Simulation summary

Task: estimate the DFT (LDA) result for In<sub>2</sub>Al<sub>2</sub>PSbAs<sub>2</sub> (No. 35).
Answer: volume of the conventional unit cell 406.0 Å³, number of formula units Z 2 and volume per atom 25.37 Å³